Calculated properties

| crystal | space group | system | theory | result |
|---|---|---|---|---|
| orthorhombic ordered CdS0.5Se0.5(100) | No. 59 | d_slab = 3.9 Å | HSE06+BSE | electron–hole binding energy of the lowest direct excitonic state 0.797 eV; energy of the first bright exciton 1.064 eV |
| orthorhombic RbScGaF7 | No. 38 | +2.4% uniaxial deformation along [001] | HSE06+BSE | electron–hole binding energy of the lowest direct excitonic state 1.480 eV; energy of the first bright exciton 5.569 eV; refractive index n at 589 nm with electron-hole interaction 1.592 |